Simulation summary

Bi4NiS7 in C2/m by r2SCAN -> shear elastic modulus 24.3 GPa, E-modulus 60.4 GPa, Poisson ratio (ν) 0.24, ρ_calc 6.43 g/cm^3, bulk modulus under hydrostatic loading 37.9 GPa, universal anisotropy 1.1
Ca4(CN2)N2 in No. 62 by GW (G0W0 from r2SCAN) -> computed smallest direct gap 3.05 eV, renormalisation factor Z at the valence-band maximum 0.74, quasiparticle residue at the bottom of the conduction band 0.81
C26H16N8O4 in P-1 by r2SCAN+rVV10 shifted to the HSE06 gap -> n(0) 2.19, ε_inf 4.81, RI at 589 nm 2.81, long-wavelength Δn 0.931, birefringence Δn at 589 nm 1.662, direct absorption edge (α = 1 μm⁻¹) 2.29 eV
LaPtPO in No. 129 by r2SCAN -> imaginary dielectric function ε2 (interband only) at 0.5 eV 5.6, imaginary dielectric function ε2 (interband only) at 0.75 eV 6.0, imaginary dielectric function ε2 (interband only) at 1 eV 4.8, imaginary dielectric function ε2 (interband only) at 1.25 eV 3.2, imaginary dielectric function ε2 (interband only) at 1.5 eV 1.8, imaginary dielectric function ε2 (interband only) at 2 eV 0.37
Ta-Fe-Ga compound Ta2FeGa3 in No. 194 by r2SCAN -> absolute local spin moment on Fe including SOC 2.28 μ_B
V3GeN in Cmcm, neutral N vacancy, N-rich by PBEsol -> formation energy E_f 3.22 eV
C4H16Cl4CuN6 in No. 15 by HSE06 -> computed smallest direct gap 2.98 eV
Cd3Zn3S2Te4 in No. 156, +3.38% [1-100]/[0001] shear strain by PET-OMAD-S (machine-learned potential) -> softest optical mode frequency at q = 0 (negative if unstable) 20.41 cm-1
BaMo3O10 (barium molybdenum oxide) in No. 14 by r2SCAN -> enthalpy of formation -2.36 eV atom⁻¹
Ni-In-Sn compound NiIn3Sn in No. 12 by r2SCAN -> imaginary dielectric function ε2 (interband only) at 0.5 eV 143, imaginary dielectric function ε2 (interband only) at 0.75 eV 81, imaginary dielectric function ε2 (interband only) at 1 eV 48, imaginary dielectric function ε2 (interband only) at 1.25 eV 37, imaginary dielectric function ε2 (interband only) at 1.5 eV 37, imaginary dielectric function ε2 (interband only) at 2 eV 27
Ca-Al compound Ca7Al13 in No. 164 by r2SCAN -> absorption cross section per unit volume of a small sphere in water from 400 to 700 nm 15 μm²/μm³, absorption cross section per unit volume of a small sphere in water from 700 to 1350 nm 5.4 μm²/μm³
Sr3O(CO4) in No. 140, vacancy on the O sublattice (V_O), Wyckoff position 16l (0.12, 0.62, 0.33) by r2SCAN with HSE06 band edges (remark: further charges may be stable) -> E_ZPL (hole capture, initial charge +1) 3.37 eV, ⟨ħω⟩ (h⁺ capture, initial q = +1) 92 meV, classical hole capture barrier (q = +1) 0.18 eV, emission bandwidth at 300 K for hole capture by a center of charge +1 1.07 eV
Ba-Mg-Rh compound BaMg2Rh in No. 63 by r2SCAN -> free-carrier plasma energy without interband screening 3.65 eV, lowest bare plasma energy over all polarisations 2.94 eV, lowest bulk plasmon energy 8.43 eV, −ε′/ε″ (633 nm) 0.41, percentage of solar radiation absorbed by an opaque slab 41 %, luminous transmittance of a 10 nm thick film 33 %
La5Pb3Sb (lanthanum lead antimonide) in No. 193 by r2SCAN -> principal EFG component Vzz at the Pb site 20.9 ×10²¹ V/m², asymmetry parameter η of the Pb EFG tensor 0.00, principal EFG component Vzz at the Sb site 6.22 ×10²¹ V/m², asymmetry parameter η of the Sb EFG tensor 0.00, size of the Sb NMR quadrupolar coupling CQ 81.7 MHz, highest pure quadrupole resonance frequency of antimony 24.5 MHz
CH10Cl3MnNO2 in P21/c by r2SCAN+U+rVV10 -> shear elastic modulus 8.9 GPa, E-modulus 23.4 GPa, Poisson ratio (ν) 0.31, ρ_calc 1.94 g/cm^3, bulk modulus under hydrostatic loading 19.3 GPa, universal anisotropy 0.71
Ca3Mg2Fe(CO3)6 in No. 2 by r2SCAN+U -> elastic modulus c44 33.4 GPa, elastic modulus c55 52.0 GPa, elastic modulus c66 53.1 GPa, elastic modulus c14 22.6 GPa, elastic modulus c15 2.3 GPa, elastic modulus c16 -14.1 GPa
NiGeO3 in No. 155, R32 ordered phase, 75% dissimilar pairs by N12 -> maximum site-projected spin moment 1.503 μ_B
VBrCl in No. 156 by HSE06+D3(BJ) (remark: not the ground state) -> softest optical mode frequency at q = 0 (negative if unstable) 160.3 cm-1
Cu-Pt compound CuPt4 in No. 87, -0.8% isotropic strain within the (001) plane by PBEsol -> softest optical mode frequency at q = 0 (negative if unstable) 106.2 cm-1
Mn2AlO4 in Pnma by r2SCAN+U -> volume per atom 11.2 Å³ per atom
In3IrAu2 in P4/mmm, on the lattice of Mg3IrAu2 by HSE06 -> softest optical mode frequency at q = 0 (negative if unstable) 58.06 cm-1
BaGd2PtO5 (barium gadolinium platinum oxide) in No. 127 by r2SCAN -> absolute local spin moment on Gd including SOC 6.81 μ_B
BeO (beryllium oxide) in No. 136, Co-for-Be substitution (Co_Be) by HSE06 -> ε(+1/0) − Ev 1.90 eV, Ec − ε(+1/0) 7.24 eV, ε(0/-1) − Ev 6.42 eV, Ec − ε(0/-1) 2.72 eV, ε(-1/-2) − Ev 8.28 eV, Ec − ε(-1/-2) 0.86 eV
Be4MnSe5 (beryllium manganese selenide) in No. 82 by r2SCAN -> volume per atom 18.6 Å³ per atom
Fm-3m HoTe(100) on Fm-3m TiN(100) by r2SCAN+rVV10 -> W_sep 1.04 J/m^2, minimum distance across the interface d_min 2.36 Å, V_CPD 0.619 eV
CaYAgTe3 (calcium yttrium silver telluride) in No. 63 by r2SCANh -> computed band gap 1.52 eV
Ag0.05Te0.25Se0.7 glass by r2SCAN+rVV10 (remark: a learned potential made the glass) -> density d 5.04 g/cm^3
Sr-Pd-Zn compound Sr6Pd3Zn in No. 11 by r2SCAN -> mean net atomic charge of Sr from Bader analysis 1.14 e, mean net atomic charge of Pd from Bader analysis -1.86 e, mean net atomic charge of Zn from Bader analysis -1.28 e
Ca2PtSi2 (calcium platinum silicide) in No. 12 by r2SCAN -> energy width ΔE of the hyperbolic window 0.00 eV, interband ε2 averaged over 800–2500 nm 29
Y-Zr-Ir compound Y2Zr5Ir3 in No. 36 by r2SCAN -> plasma frequency 1.93 eV, Fermi velocity vF (rms) 1.80 ×10⁵ m/s, electrical resistivity times electron MFP 25.5 ×10⁻¹⁶ Ω m², ωp,min 1.30 eV, highest plasma frequency ωp in any direction 2.62 eV, ρ × λ (best axis) 14.9 ×10⁻¹⁶ Ω m²
fluorite-type SrCl2 in No. 225 by r2SCAN -> net magnetic moment μ 0.00 μB/atom
LaH2I in No. 166 by r2SCAN (remark: doubtful: it includes the strain energy of another functional's geometry) -> enthalpy of formation -1.17 eV atom⁻¹